Simulation summary

Rb$_{5}$KH$_{6}$ (C2/m, #12) was studied in r²SCAN+rVV10, where its conventional cell volume (24 atoms) equals 614.2 Å³.